DFT results

Task: estimate the r2SCAN+rVV10 result for Sr2SnSbAs (P21/m).
Answer: heat capacity at 50 K and constant volume 61.0 J/(mol K), heat capacity at 100 K and constant volume 99.5 J/(mol K), heat capacity at 200 K and constant volume 117.5 J/(mol K), heat capacity at 298 K and constant volume 121.5 J/(mol K), heat capacity at 600 K and constant volume 124.0 J/(mol K) and heat capacity at 1000 K and constant volume 124.5 J/(mol K)

Q: What does r2SCAN+U give for BaFe(BO3)2 (P-1)?
A: The heat capacity at 50 K and constant volume is 32 J/(mol K), the heat capacity at 100 K and constant volume is 74 J/(mol K), the heat capacity at 200 K and constant volume is 131 J/(mol K), the heat capacity at 298 K and constant volume is 165 J/(mol K), the heat capacity at 600 K and constant volume is 215 J/(mol K) and the heat capacity at 1000 K and constant volume is 235 J/(mol K).

Task: estimate the r2SCAN+U+rVV10 result for CoTeO4 (P2/m).
Answer: heat capacity at 50 K and constant volume 16.2 J/(mol K), heat capacity at 100 K and constant volume 40.2 J/(mol K), heat capacity at 200 K and constant volume 84.0 J/(mol K), heat capacity at 298 K and constant volume 110.4 J/(mol K), heat capacity at 600 K and constant volume 137.4 J/(mol K) and heat capacity at 1000 K and constant volume 145.2 J/(mol K)

Task: estimate the r2SCAN+rVV10 result for vacancy-ordered double perovskite rubidium hexachloropalladate (Rb2PdCl6).
Answer: heat capacity at 50 K and constant volume 88.2 J/(mol K), heat capacity at 100 K and constant volume 150.3 J/(mol K), heat capacity at 200 K and constant volume 197.1 J/(mol K), heat capacity at 298 K and constant volume 210.6 J/(mol K), heat capacity at 600 K and constant volume 220.5 J/(mol K) and heat capacity at 1000 K and constant volume 223.2 J/(mol K)

Q: What does r²SCAN give for SrAg2P4O12 (P4/nbm)?
A: The heat capacity at 50 K and constant volume is 76 J/(mol K), the heat capacity at 100 K and constant volume is 154 J/(mol K), the heat capacity at 200 K and constant volume is 255 J/(mol K), the heat capacity at 298 K and constant volume is 317 J/(mol K), the heat capacity at 600 K and constant volume is 410 J/(mol K) and the heat capacity at 1000 K and constant volume is 446 J/(mol K).

Q: What does r²SCAN give for Na3BiO4 (P2/c)?
A: The heat capacity at 50 K and constant volume is 27.2 J/(mol K), the heat capacity at 100 K and constant volume is 76.0 J/(mol K), the heat capacity at 200 K and constant volume is 140.0 J/(mol K), the heat capacity at 298 K and constant volume is 167.2 J/(mol K), the heat capacity at 600 K and constant volume is 190.4 J/(mol K) and the heat capacity at 1000 K and constant volume is 196.0 J/(mol K).

Task: estimate the r²SCAN result for BaYCuS3 (Cmcm).
Answer: heat capacity at 50 K and constant volume 44.4 J/(mol K), heat capacity at 100 K and constant volume 91.8 J/(mol K), heat capacity at 200 K and constant volume 129.0 J/(mol K), heat capacity at 298 K and constant volume 139.8 J/(mol K), heat capacity at 600 K and constant volume 147.0 J/(mol K) and heat capacity at 1000 K and constant volume 148.8 J/(mol K)

Q: What does r²SCAN give for HP3-silicon disulfide (SiS2)?
A: The heat capacity at 50 K and constant volume is 12.0 J/(mol K), the heat capacity at 100 K and constant volume is 28.8 J/(mol K), the heat capacity at 200 K and constant volume is 50.1 J/(mol K), the heat capacity at 298 K and constant volume is 60.6 J/(mol K), the heat capacity at 600 K and constant volume is 70.8 J/(mol K) and the heat capacity at 1000 K and constant volume is 73.2 J/(mol K).
Experimentally, SiS2 (Ibam) has a heat capacity of 77.5 J/(mol K) (298 K).

Task: estimate the r²SCAN result for MgIrTaO6 (P4_2nm).
Answer: heat capacity at 50 K and constant volume 20.7 J/(mol K), heat capacity at 100 K and constant volume 60.3 J/(mol K), heat capacity at 200 K and constant volume 127.8 J/(mol K), heat capacity at 298 K and constant volume 165.6 J/(mol K), heat capacity at 600 K and constant volume 206.1 J/(mol K) and heat capacity at 1000 K and constant volume 217.8 J/(mol K)

Task: estimate the r²SCAN result for matlockite-type barium chloride fluoride (BaClF).
Answer: heat capacity at 50 K and constant volume 24.6 J/(mol K), heat capacity at 100 K and constant volume 50.1 J/(mol K), heat capacity at 200 K and constant volume 66.6 J/(mol K), heat capacity at 298 K and constant volume 70.8 J/(mol K), heat capacity at 600 K and constant volume 73.8 J/(mol K) and heat capacity at 1000 K and constant volume 74.4 J/(mol K)

Q: What does r2SCAN+rVV10 give for sanguite (potassium trichlorocuprate(II)) (KCuCl3)?
A: The heat capacity at 50 K and constant volume is 47.0 J/(mol K), the heat capacity at 100 K and constant volume is 85.0 J/(mol K), the heat capacity at 200 K and constant volume is 110.5 J/(mol K), the heat capacity at 298 K and constant volume is 118.0 J/(mol K), the heat capacity at 600 K and constant volume is 123.0 J/(mol K) and the heat capacity at 1000 K and constant volume is 124.0 J/(mol K).

Q: What does r²SCAN give for SrYCuS3 (P2_1/m)?
A: The heat capacity at 50 K and constant volume is 40.2 J/(mol K), the heat capacity at 100 K and constant volume is 90.0 J/(mol K), the heat capacity at 200 K and constant volume is 128.4 J/(mol K), the heat capacity at 298 K and constant volume is 139.2 J/(mol K), the heat capacity at 600 K and constant volume is 147.0 J/(mol K) and the heat capacity at 1000 K and constant volume is 148.8 J/(mol K).